Crystal & Space group & Theory & Remark & Result & experiment \\
\hline
BaCaTi2O6 & No. 160 & HSE06 & - & calculated least direct gap 3.86 eV & - \\
CsCuH2S2 & No. 14 & HSE06 & - & calculated least direct gap 4.26 eV & - \\
Na5BiO5 & C2/m & HSE06 & - & calculated least direct gap 2.64 eV & - \\
Cs16Lu5Al11O32 & No. 1 & HSE06 & - & calculated least direct gap 5.34 eV; density 5.30 g/cm³; energy above competing phases 21 meV/atom & - \\
C12N2Br2F8 & C2/c & r2SCAN+rVV10 & - & calculated least direct gap 1.97 eV & - \\
samarium oxide (Sm2O3) & No. 167 & HSE06 & 4f levels left out & calculated least direct gap 5.75 eV & Sm2O3 (cubic, Ia-3): band gap = 5.0 eV \\
CsCa(OH)3 & R3 & r2SCAN+rVV10 & - & calculated least direct gap 4.97 eV & - \\
CsTaS3 & No. 36 & HSE06 & - & calculated least direct gap 1.15 eV & - \\
KCdInAs2 & No. 119 & HSEsol & - & calculated least direct gap 0.49 eV; density 5.08 g/cm³; energy above competing phases 61 meV/atom & - \\
O1-nickel dioxide & No. 164 & HSE06 & - & calculated least direct gap 2.75 eV & - \\
K2TlSb & Fm-3m & HSE06 & - & calculated least direct gap 1.16 eV; density 4.69 g/cm³ & - \\
Sr4CdO5 & I4/m & r2SCANh & - & calculated least direct gap 3.82 eV; density 5.58 g/cm³; energy above competing phases 19 meV/atom & - \\
Hg2AlPSe2 & Imm2 & HSE06 & - & calculated least direct gap 1.06 eV; density 6.61 g/cm³ & - \\
KBaVO4 & No. 62 & HSE06 & - & calculated least direct gap 5.65 eV & - \\
LiBePdBr5 & No. 11 & HSE06 & - & calculated least direct gap 2.28 eV & - \\
MgAl2Se4 & No. 82 & HSE06 & - & calculated least direct gap 3.78 eV & - \\
KSc2InTe4 & P2/m & HSEsol & - & calculated least direct gap 0.81 eV; density 5.12 g/cm³; energy above competing phases 15 meV/atom & - \\
ZnBeSi2O6 & No. 21 & r²SCAN & - & calculated least direct gap 5.19 eV & - \\
Cs4BiH & Cmc21 & HSE06 & - & calculated least direct gap 1.30 eV & - \\
Cs2PtP6 & No. 162 & HSE06 & - & calculated least direct gap 0.99 eV & - \\
tetragonal barium peroxide & No. 139 & HSE06 & - & calculated least direct gap 3.82 eV & - \\
Sr(OCN)2 & Fdd2 & r²SCAN & - & calculated least direct gap 5.67 eV & - \\
KCaRhH6 & F-43m & HSE06 & - & calculated least direct gap 4.46 eV & - \\
KMn3O6 & No. 63 & r2SCAN+U & - & calculated least direct gap 1.43 eV & - \\
sodium orthovanadate (Na3VO4) & No. 11 & HSE06 & - & calculated least direct gap 5.41 eV & - \\
sodium thiocyanate (NaSCN) & No. 62 & HSE06 & - & calculated least direct gap 5.44 eV & - \\
rock-salt zinc oxide & - & HSE06 & - & calculated least direct gap 3.96 eV & ZnO (wurtzite, P63mc): band gap = 3.37 eV \\
rhombohedral indium oxide & - & HSE06 & - & calculated least direct gap 2.74 eV & In2O3 (Ia-3): optical gap = 3.7 eV \\
Rb3TbF6 & No. 87 & HSE06 & 4f levels left out & calculated least direct gap 8.15 eV & - \\
Bi2InSe4Cl & No. 12 & r2SCAN+rVV10 & - & calculated least direct gap 1.65 eV & - \\
Cr(OH)2 & P1 & r²SCAN & - & calculated least direct gap 2.04 eV & - \\
Cs2GeBr4 & No. 139 & HSEsol & - & calculated least direct gap 1.59 eV; density 4.15 g/cm³; energy above competing phases 1 meV/atom & - \\